Calculated properties

r2SCAN+rVV10 predicts that orthorhombic Te2Se in Pnnm has an average Te Bader charge of 0.10 e and an average Se Bader charge of -0.20 e. r2SCAN+U predicts that monoclinic Cs2UI4Cl2 in C2/m has an average Cs Bader charge of 0.86 e, an average U Bader charge of 2.19 e, an average I Bader charge of -0.64 e and an average Cl Bader charge of -0.67 e. r2SCAN predicts that trigonal PbAl2Ti2O8 in P-3 has an average Pb Bader charge of 1.53 e, an average Al Bader charge of 2.57 e, an average Ti Bader charge of 2.27 e and an average O Bader charge of -1.40 e. r2SCAN+rVV10 predicts that tetragonal RbKEu2Bi2 in P4mm has an average Rb Bader charge of 0.72 e, an average K Bader charge of 0.76 e, an average Eu Bader charge of 1.17 e and an average Bi Bader charge of -1.91 e. r2SCAN+rVV10 gives trigonal KNaNbBr6 in P-31c an average K Bader charge of 0.85 e, an average Na Bader charge of 0.87 e, an average Nb Bader charge of 2.00 e and an average Br Bader charge of -0.62 e. r2SCAN predicts that monoclinic SrMg9Pd3 in C2/m has an average Sr Bader charge of 1.25 e, an average Mg Bader charge of 1.10 e and an average Pd Bader charge of -3.71 e. r2SCAN+rVV10 predicts that rhombohedral SiAsTe3 in R-3 has an average Si Bader charge of 0.68 e, an average As Bader charge of 0.27 e and an average Te Bader charge of -0.32 e. r2SCAN+U predicts that weberite-type Ag2ZnFeF7 has an average Ag Bader charge of 0.80 e, an average Zn Bader charge of 1.54 e, an average Fe Bader charge of 2.14 e and an average F Bader charge of -0.76 e. r2SCAN predicts that tetragonal Hf2WIn in P4/mmm has an average Hf Bader charge of 1.17 e, an average W Bader charge of -1.42 e and an average In Bader charge of -0.93 e. r2SCAN predicts that orthorhombic BiTi8O7 in Cmmm has an average Bi Bader charge of -0.99 e, an average Ti Bader charge of 1.33 e and an average O Bader charge of -1.38 e. r2SCAN+U gives tetragonal CaCrF4 in I4/mcm an average Ca Bader charge of 1.70 e, an average Cr Bader charge of 1.58 e and an average F Bader charge of -0.82 e. r2SCAN gives ZnSn2F6 in P21/c an average Zn Bader charge of 1.51 e, an average Sn Bader charge of 1.59 e and an average F Bader charge of -0.78 e. r2SCAN gives orthorhombic La2PdPt in Amm2 an average La Bader charge of 1.44 e, an average Pd Bader charge of -1.28 e and an average Pt Bader charge of -1.61 e. r2SCAN predicts that tetragonal Sr2MgNi3Sn4 in P-4m2 has an average Sr Bader charge of 1.37 e, an average Mg Bader charge of 1.48 e, an average Ni Bader charge of -0.60 e and an average Sn Bader charge of -0.60 e. r2SCAN gives orthorhombic SrMgAgIn2 in Imm2 an average Sr Bader charge of 1.39 e, an average Mg Bader charge of 1.39 e, an average Ag Bader charge of -1.24 e and an average In Bader charge of -0.77 e. r2SCAN+rVV10 predicts that rhombohedral In3Te4 in R-3m has an average In Bader charge of 0.80 e and an average Te Bader charge of -0.60 e. r2SCAN predicts that triclinic W6Mo5Fe in P-1 has an average W Bader charge of -0.09 e, an average Mo Bader charge of 0.10 e and an average Fe Bader charge of 0.05 e. r2SCAN+U gives triclinic CuHBS3O12 in P-1 an average Cu Bader charge of 1.42 e, an average H Bader charge of 0.69 e, an average B Bader charge of 2.46 e, an average S Bader charge of 4.09 e and an average O Bader charge of -1.40 e. r2SCAN gives orthorhombic Ca3Pd2Ge3 in Cmcm an average Ca Bader charge of 1.37 e, an average Pd Bader charge of -0.94 e and an average Ge Bader charge of -0.75 e. r2SCAN predicts that cubic Ti2Co21B6 in Fm-3m has an average Ti Bader charge of 1.47 e, an average Co Bader charge of 0.00 e and an average B Bader charge of -0.49 e. r2SCAN gives rhombohedral PbZr(BO3)2 in R-3c an average Pb Bader charge of 1.52 e, an average Zr Bader charge of 2.77 e, an average B Bader charge of 2.42 e and an average O Bader charge of -1.52 e. r2SCAN gives Fe7Co in P2/m an average Fe Bader charge of 0.03 e and an average Co Bader charge of -0.20 e. r2SCAN predicts that orthorhombic Ta3AlC in Cmcm has an average Ta Bader charge of 0.78 e, an average Al Bader charge of -0.31 e and an average C Bader charge of -2.04 e. r2SCAN predicts that tetragonal Ti2AgZn3 in P4/mmm has an average Ti Bader charge of 1.00 e, an average Ag Bader charge of -0.25 e and an average Zn Bader charge of -0.59 e.